crystal, space group, system, theory, remark, result
ScHfIn2, "P4/mmm, #123", -, r²SCAN, -, volume scaling exponent of the magnetic moment 0.83; bulk modulus −V(∂P/∂V) 87.3 GPa
BC20BrF14, P-1, -, G₀W₀@r2SCAN, -, "calculated E_g,dir − E_g (G0W0, no excitonic effects) 0.03 eV"
Ni8GeP2, "Immm, #71", -, r²SCAN, -, plasma energy ħω_p 3.26 eV; root-mean-square Fermi velocity 2.71 ×10⁵ m/s; bulk resistivity × electron mean free path 14.0 ×10⁻¹⁶ Ω m²; smallest principal plasma frequency 2.74 eV; highest plasma frequency ω_p in any direction 3.83 eV; electrical resistivity times electron mean free path (ρ·λ) for transport along the best axis 10.9 ×10⁻¹⁶ Ω m²
Ni6RhZn2, "C2/m, #12", -, r2SCAN + SOC, -, net spin magnetization 0.41 T
Cs5CaNi4F15, "P63/mmc, #194", -, r2SCAN+U, -, Θ_CW 16 K
Nb(PF6)F4, "P-1, #2", -, r2SCAN+rVV10, -, electron effective mass along [100] 4.4 m0
PbMnBr2I2, "C2/m, #12", -, HSE06+D3(BJ), -, atomic volume 33.0 Å³/atom
CsBiMn2I8, "R-3, #148", -, r2SCAN+U+rVV10, -, enthalpy of formation -0.84 eV per atom
Pb5SiC4, "R3m, #160", -, MS-PBEl, -, density of states within about 0.2 eV of the Fermi energy 0.382 states/eV per atom
FrAg3F6, "P1, #1", -, r²SCAN, -, conduction-band effective mass along the [101] axis 0.32 m0; electron effective mass at 15° from [10−1] 7.6 m0; electron effective mass m* along a direction tilted 15° from the reciprocal axis b* 9.1 m0
B20 PdAl, -, "+1.5% shear, axes [110] and [001]", HSE, -, calculated bandgap energy 0.00 eV
tetragonal Ta2Se(001)/tetragonal Rb2CaH4(001) interface, -, -, r2SCAN+rVV10, this method failed a lab check: work of separation, work of separation 0.27 J/m^2
CaLaO2(O2), "Cm, #8", -, GW (G₀W₀@HSE06), -, calculated bandgap energy 3.07 eV
perovskite sodium manganese trifluoride, -, -, r2SCAN+U, -, pressure coefficient of the band gap dE_g/dP 13.8 meV/GPa; calculated band-gap deformation potential dE_g/d ln V -0.91 eV; calculated a_V (lowest direct gap) -1.07 eV; volume scaling exponent of the magnetic moment 0.04; bulk modulus −V(∂P/∂V) 66.2 GPa
VMn3Ge2C2, "P3m1, #156", -, optPBE-vdW, -, density of states within about 0.2 eV of the Fermi energy 0.538 states/eV per atom; spin polarization near the Fermi level -35.66 %; highest spin magnetic moment among all atomic sites 1.945 Bohr magnetons
Ni7Ge4, Imm2, "(100) surface, no spin", r²SCAN, -, vacuum work function 4.92 eV
Ge2TeSe, "R3m, #160", "Te-site vacancy, growth conditions giving the lowest defect formation energy", r2SCAN+rVV10 with HSE06 band edges, -, defect formation energy of the 0 charge state for E_F at the valence band edge 1.48 eV; defect formation energy of the -1 charge state for E_F at the valence band edge 1.49 eV; defect formation energy of the -2 charge state for E_F at the valence band edge 1.53 eV
a-W50B40Ta10, -, -, r²SCAN, a learned potential made the glass, harmonic vibrational heat capacity per unit mass at 100 K 0.0969 kJ/(kg K); harmonic vibrational heat capacity per unit mass at 150 K 0.126 kJ/(kg K); harmonic vibrational heat capacity per unit mass at 200 K 0.147 kJ/(kg K); harmonic vibrational heat capacity per unit mass at 250 K 0.162 kJ/(kg K); harmonic vibrational heat capacity per unit mass at 300 K 0.174 kJ/(kg K); harmonic vibrational heat capacity per unit mass at 400 K 0.189 kJ/(kg K)
Tl2ThI4Br2, "C2/m, #12", -, r2SCAN+rVV10, -, energy above the hull (EAH) 41 meV/atom; cohesive energy 3.43 eV per atom; crystal density 5.93 g/cm3; energy of formation including the spin-orbit interaction -1.185 eV per atom
C15H12N2O, "P-1, #2", -, r2SCAN+rVV10, -, electron band mass 5.10 m0
Ba2CaUO6, "C2/m, #12", "La substituting for Ca, growth conditions giving the lowest defect formation energy", r2SCAN with HSE06 band edges, further charges may be stable, defect formation energy of the +1 charge state for E_F at the valence band edge -2.70 eV; defect formation energy of the 0 charge state for E_F at the valence band edge 0.36 eV
Ti8V2Fe, "C2/m, #12", -, r²SCAN, -, Ti-3d N(E_F) per eV per Ti atom 0.61; V-3d N(E_F) per eV per V atom 0.47; Fe-3d N(E_F) per eV per Fe atom 0.38
ZrSnSe4, "Imm2, #44", absolute temperature 600 K, r2SCAN+rVV10, -, lattice contribution to the thermal conductivity 1.5 W/mK; isotopically pure lattice thermal conductivity 1.5 W/mK; lattice thermal conductivity including grain-boundary scattering (100 nm grains) 1.2 W/mK; lattice thermal diffusivity 0.95 mm²/s; C_V 1.55 MJ/(m³ K); heat-capacity-weighted anharmonic linewidth (% of frequency) 7.2
BaZn2(PO4)2, R-3, -, r2SCAN shifted to the HSE06 gap, -, long-wavelength refractive index 1.72; ε_inf 2.95; index of refraction at 589 nm 1.73; optical anisotropy Δn in the long-wavelength limit 0.001; Δn at 589 nm 0.002; Abbe number V_d 71